First-principles data

1. Sn3S2Se4 (space group P3m1): r2SCAN-L hole effective mass (harmonic mean over directions) 0.652 m_e
2. Ir9Fe2Cr (space group P-3m1): MACE-MPA-0 (machine-learned potential) Hill-averaged shear modulus G_H 205.4 GPa, Young's modulus (Voigt–Reuss–Hill average) 508.7 GPa, frequency of the highest optical mode at Γ in the computed cell 220.6 1/cm, mixing energy relative to FeIr3 and CrIr3 in the Pm-3m structure -2.295 meV/atom, Poisson's ratio from the Hill-averaged bulk and shear moduli 0.238, isotropic aggregate V_P 5.657 km/s
3. rhombohedral Fe17Y2(10-11): RPBE RPBE adsorption energy of N -0.87 eV
4. CH4P2S (space group P21212), at 0.5 GPa: r2SCAN+D4 calculated smallest valence-to-conduction band gap at the same k-point 1.625 eV
5. double perovskite TaScBa2O6 (space group Fm-3m), barium vacancy: r2SCAN with HSE06 band edges (remark: further charges may be stable) FWHM at 300 K of the luminescence from electron capture by a centre of charge -1 0.63 eV
6. WHgAsPSe2 (space group P3m1): HSE06, on the structure from r2SCAN+rVV10 HSE06 electronic dielectric constant 13.46
7. In2Sr2BaSb4 (space group C2/m): r2SCAN+rVV10 modulus of rigidity (G) 18.0 GPa, tensile modulus 46.2 GPa, negative ratio of transverse to axial strain 0.28, theoretical density 5.55 g/cm3, bulk modulus B 35.4 GPa, universal anisotropy index (5G_V/G_R + K_V/K_R − 6) 0.40
8. ZnPtYb (space group Pnma): r²SCAN (remark: metallic, and in good metals electrons carry most of the heat) ratio of bulk modulus to shear modulus 3.13, longitudinal wave velocity 3.38 km/s, transverse sound velocity 1.60 km/s, average speed of sound 1.80 km/s, θ_Debye 201 K, lower limit of lattice thermal conductivity 0.51 W/(m·K)
9. SrTeSe2 (space group Pm): r2SCAN + SOC (remark: The undoped crystal's own electrons and holes change the coefficient by 10 μV/K or more up to 10¹⁸ per cm³ at 600 K and up to 10¹⁹ at 900 K, and the second set's often at heavier doping and lower temperature too. Those values, of which some even have their sign reversed, hang on the gap, and on giving electrons and holes the same relaxation time. r2SCAN usually makes a gap too narrow. HSE06 gives these bands a gap of 0.78 eV) undoped conductivity-to-relaxation-time ratio in the third most conductive principal direction at 300 K 3.7e-05 ×10¹⁸ per Ω m s, undoped conductivity-to-relaxation-time ratio in the third most conductive principal direction at 600 K 0.011 ×10¹⁸ per Ω m s, undoped conductivity-to-relaxation-time ratio in the third most conductive principal direction at 900 K 0.090 ×10¹⁸ per Ω m s
10. GaInTeS5 (space group P1): evGW@r2SCAN calculated E_gap 3.59 eV
11. matlockite-type PbFBr: HSE (remark: doubtful: it includes the strain energy of another functional's geometry) E_form -1.74 eV atom⁻¹
12. Sc2TeO6 (space group P42/mnm), interstitial Te, in the growth that favours it most: r2SCAN with HSE06 band edges (remark: further charges may be stable) formation energy (charge +4, Fermi level at VBM) -2.47 eV, formation energy (charge +3, Fermi level at VBM) -0.06 eV, formation energy (charge +2, Fermi level at VBM) 1.60 eV
13. Pna21 CdP2(100) on I-42m Cu2CdSnS4(103): r2SCAN+rVV10 work of separation 0.741 J/m2, shortest interfacial contact distance 2.16 Å, interface dipole (ID) -0.807 eV
14. TaAgBa2O6 (space group Fm-3m): r²SCAN electric field gradient V_zz at Ag 0.06 ×10²¹ V/m², quadrupole asymmetry parameter for silver 0.00, electric field gradient V_zz at Ba -0.01 ×10²¹ V/m², quadrupole asymmetry parameter for barium 0.00, modulus of the barium nuclear quadrupole coupling e²Qq/h 0.057 MHz, highest nuclear quadrupole resonance frequency of barium 0.029 MHz
15. KCu4S3 (space group P4/mmm): r²SCAN (remark: without LO-TO splitting) maximum zone-center phonon frequency (no LO-TO splitting) 291 1/cm
16. anti-ReO3 tricopper nitride: HSE electronic part of the relative permittivity (ε_el) 8.44, refraction index 2.91, double refraction 0.000, R (below E_g) 0.238, electronic polarizability 9.24 Å³ per formula unit
17. Sc5CoBi2 (space group Pbam): r²SCAN density of states at the Fermi energy including spin-orbit interaction 0.42 per eV per atom
18. Zr2SSeTe2 (space group P3m1): rVV10 bulk elastic modulus 31 GPa
19. ordered Ga0.25Al0.75N (space group P-43m), (001) in-plane biaxial strain of +0.75%: LAK E(ε) − E(0) 1.072 meV/atom, average in-plane stress (σ_xx + σ_yy)/2 (tensile > 0) 2.219 GPa
20. AuHgAsS3 (space group Cc): r2SCAN+rVV10 average Bader volume of Hg 23.8 Å³, average Bader volume of Au 23.3 Å³, average Bader volume of As 19.9 Å³, average Bader volume of S 23.5 Å³
21. carborundum (space group P3m1): r²SCAN one-dimensional √⟨u²⟩ for C at 0 K 4.7 pm, one-dimensional √⟨u²⟩ for C at 300 K 5.4 pm, one-dimensional √⟨u²⟩ for Si at 0 K 3.9 pm, one-dimensional √⟨u²⟩ for Si at 300 K 4.9 pm
22. yttrium vanadate (space group Cmcm), magnesium at the yttrium position: HSE trap level E_t − E_v (+/−) 1.12 eV, trap depth E_c − E_t (+/−) 3.76 eV
23. VMnTe4 (space group P2/m): r2SCAN+rVV10 modulus of rigidity (G) 17.0 GPa, tensile modulus 44.1 GPa, negative ratio of transverse to axial strain 0.30, theoretical density 6.50 g/cm3, bulk modulus B 34.0 GPa, universal anisotropy index (5G_V/G_R + K_V/K_R − 6) 1.6
24. Pt6TaMg (space group P4/mmm): HSE E_form -0.87 eV atom⁻¹
25. cubic ZrRu(110)/orthorhombic Si2N2O(010) stack: r2SCAN+rVV10 (remark: this method failed a lab check: work of separation) work of separation 3.05 J/m2
26. GaS2 (space group P-1): r2SCAN+rVV10 energy above hull (E_hull) 118 meV/atom, atomization energy per atom 3.62 eV atom⁻¹, theoretical density 3.34 g/cm3
27. Mg2TeSe (space group I-42d), (110) surface, ending in Mg over TeSe, from the bulk band edges: r2SCAN+rVV10 E_vac − E_VBM 6.22 eV
28. Fe6OF11 (space group P1): r2SCAN+U ratio of bulk modulus to shear modulus 3.08, longitudinal wave velocity 6.16 km/s, transverse sound velocity 2.93 km/s, average speed of sound 3.30 km/s, θ_Debye 429 K, lower limit of lattice thermal conductivity 1.3 W/(m·K)
29. Sn2SrCs3Br9 (space group P-3m1): r2SCAN+rVV10 valence-band separation E_v1 − E_v2 1.92 eV
30. I-42d MgGeP2(110) on P42/mnm SnO2(110): r2SCAN+rVV10 with HSE06 band edges valence-band offset (MgGeP2 minus SnO2) 2.23 eV, conduction-band offset (MgGeP2 minus SnO2) 1.46 eV
31. Cu2Ca3O4Br2 (space group I4/mmm), T = 300 K: r2SCAN+rVV10 median free path of the heat carriers 6.8 nm, median phonon group velocity (heat-carrying modes) 2.7 km/s, thermal-conductivity-weighted median phonon lifetime 3.1 ps
32. zirconium(IV) oxide (space group Pca2_1), lithium at the zirconium position, under the most favorable growth conditions for the defect: r2SCAN with HSE06 band edges (remark: further charges may be stable) formation energy (charge +1, Fermi level at VBM) 3.59 eV, formation energy (charge 0, Fermi level at VBM) 4.54 eV, formation energy (charge -1, Fermi level at VBM) 5.67 eV, formation energy (charge -2, Fermi level at VBM) 7.53 eV, formation energy (charge -3, Fermi level at VBM) 8.88 eV